We ran DFT-r2SCAN on Sn₆Au₄Ba (P6̄m2) and found that its nearest neighbours (Au–Sn) is 2.85 Å and its nearest neighbours (Ba–Au) is 3.53 Å.
When TaTi₄C₅ (I4/m) is calculated with DFT-r2SCAN, the nearest neighbours (Ti–C) is 2.16 Å and the nearest neighbours (Ta–C) is 2.18 Å.
We ran DFT-r2SCAN on CrAcO₄Cl (C2/m) and found that its nearest neighbours (Cr–O) is 1.61 Å, its nearest neighbours (Ac–O) is 2.55 Å and its nearest neighbours (Ac–Cl) is 2.92 Å.
When sarcopside-type Co₃P₂O₈ (P2₁/c) is calculated with r²SCAN+U, the nearest neighbours (P–O) is 1.53 Å and the nearest neighbours (Co–O) is 2.02 Å.
When Hf5NbMn6 (Immm) is calculated with DFT-r2SCAN, the nearest neighbours (Nb–Mn) is 2.57 Å and the nearest neighbours (Hf–Mn) is 2.78 Å.
When CaRh2PdGa4 (R-3m) is calculated with DFT-r2SCAN, the nearest neighbours (Rh–Ga) is 2.54 Å, the nearest neighbours (Pd–Ga) is 2.61 Å and the nearest neighbours (Ca–Ga) is 3.06 Å.
When Fe2P2O7·2H2O (P21/c) is calculated with r²SCAN+U, the nearest neighbours (H–O) is 0.97 Å, the nearest neighbours (P–O) is 1.51 Å and the nearest neighbours (Fe–O) is 2.02 Å.
When Tm₂NdK₃S₆ (C2/m) is calculated with r²SCAN+rVV10, the nearest neighbours (Tm–S) is 2.72 Å, the nearest neighbours (Nd–S) is 2.83 Å and the nearest neighbours (K–S) is 3.11 Å.
We ran r²SCAN+rVV10 on Ga₂HgSrCl₈ (R3̄) and found that its nearest neighbours (Ga–Cl) is 2.12 Å, its nearest neighbours (Sr–Cl) is 2.91 Å and its nearest neighbours (Hg–Cl) is 3.63 Å.
We ran DFT-r2SCAN on Ti3ZnGa4 (Pmna) and found that its nearest neighbours (Ti–Ga) is 2.72 Å and its nearest neighbours (Zn–Ga) is 2.76 Å.
We ran DFT-r2SCAN on Al₃ZnLa₂ (P6₃/mmc) and found that its nearest neighbours (Zn–Al) is 2.84 Å and its nearest neighbours (La–La) is 3.10 Å.
When CaPdAuSn (F-43m) is calculated with DFT-r2SCAN, the nearest neighbours (Ca–Au) is 2.97 Å, the nearest neighbours (Ca–Pd) is 2.97 Å and the nearest neighbours (Pd–Sn) is 2.97 Å.
When C6H4Ag2AsNO6 (P21) is calculated with r²SCAN+rVV10, the nearest neighbours (O–H) is 0.99 Å, the nearest neighbours (C–H) is 1.08 Å, the nearest neighbours (O–N) is 1.22 Å, the nearest neighbours (C–O) is 1.32 Å, the nearest neighbours (C–C) is 1.38 Å and the nearest neighbours (As–O) is 1.68 Å.
When WMn₂Ge (Pmmm) is calculated with DFT-r2SCAN, the nearest neighbours (Mn–Ge) is 2.63 Å and the nearest neighbours (Mn–W) is 2.66 Å.
We ran DFT-r2SCAN on Ga₆IrRh₅ (Immm) and found that its nearest neighbours (Rh–Ga) is 2.59 Å and its nearest neighbours (Ir–Ga) is 2.61 Å.
We ran DFT-r2SCAN on BiAg₂F₆ (C2/m) and found that its nearest neighbours (Ag–F) is 2.21 Å and its nearest neighbours (Bi–F) is 2.32 Å.
We ran DFT-r2SCAN on V4GaC2S (P-6m2) and found that its nearest neighbours (V–C) is 2.01 Å, its nearest neighbours (V–S) is 2.40 Å and its nearest neighbours (V–Ga) is 2.71 Å.
We ran r²SCAN+U on YbCoGaO4 (R3m) and found that its nearest neighbours (Ga–O) is 1.89 Å, its nearest neighbours (Co–O) is 1.98 Å and its nearest neighbours (Yb–O) is 2.22 Å.
We ran DFT-r2SCAN on MoWTa₂ (P4/mmm) and found that its nearest neighbours (Ta–Mo) is 2.78 Å and its nearest neighbours (Ta–W) is 2.79 Å.
We ran r²SCAN+U on Cr₃MnP₆Te₂O₂₄ (P1) and found that its nearest neighbours (P–O) is 1.49 Å, its nearest neighbours (Cr–O) is 1.89 Å, its nearest neighbours (Te–O) is 1.97 Å and its nearest neighbours (Mn–O) is 1.98 Å.
We ran r²SCAN+U on NpAgNaCl₆ (P3̄1c) and found that its nearest neighbours (Np–Cl) is 2.62 Å, its nearest neighbours (Ag–Cl) is 2.77 Å and its nearest neighbours (Na–Cl) is 2.78 Å.
When Pt2AgAu (R3m) is calculated with DFT-r2SCAN, the nearest neighbours (Ag–Ag) is 2.81 Å, the nearest neighbours (Au–Au) is 2.81 Å and the nearest neighbours (Pt–Pt) is 2.81 Å.
We ran r²SCAN+rVV10 on Sn₂TeS (R3̄m) and found that its nearest neighbours (Sn–S) is 2.92 Å and its nearest neighbours (Sn–Te) is 3.14 Å.
We ran DFT-r2SCAN on MnCo₃N₄ (I4̄2m) and found that its nearest neighbours (Mn–N) is 1.80 Å and its nearest neighbours (Co–N) is 1.88 Å.
When CuNi₄La₂B₄ (C2/m) is calculated with DFT-r2SCAN, the nearest neighbours (B–B) is 1.69 Å, the nearest neighbours (Ni–B) is 2.03 Å, the nearest neighbours (Cu–B) is 2.12 Å and the nearest neighbours (La–Ni) is 2.91 Å.
When monoclinic Bi₂O₃ is calculated with DFT-r2SCAN, the nearest neighbours (Bi–O) is 2.12 Å.
When Sc₅Ca (Cm) is calculated with DFT-r2SCAN, the nearest neighbours (Sc–Sc) is 3.18 Å and the nearest neighbours (Ca–Sc) is 3.30 Å.
We ran DFT-r2SCAN on MgSc2Zr3N6 (C2/m) and found that its nearest neighbours (Zr–N) is 2.23 Å, its nearest neighbours (Sc–N) is 2.26 Å and its nearest neighbours (Mg–N) is 2.27 Å.
When PdFe₃Cu₂O₈ (R3̄m) is calculated with r²SCAN+U, the nearest neighbours (Cu–O) is 1.98 Å, the nearest neighbours (Fe–O) is 2.01 Å and the nearest neighbours (Pd–O) is 2.04 Å.
We ran DFT-r2SCAN on Y3Rh3Ga (Cmcm) and found that its nearest neighbours (Rh–Ga) is 2.52 Å, its nearest neighbours (Rh–Rh) is 2.75 Å and its nearest neighbours (Y–Rh) is 2.86 Å.
We ran DFT-r2SCAN on Y5Pd6 (Cmmm) and found that its nearest neighbours (Pd–Pd) is 2.58 Å and its nearest neighbours (Y–Pd) is 2.87 Å.
When Rh₂Y₃Ge₄ (C2/m) is calculated with DFT-r2SCAN, the nearest neighbours (Rh–Ge) is 2.43 Å and the nearest neighbours (Y–Ge) is 2.93 Å.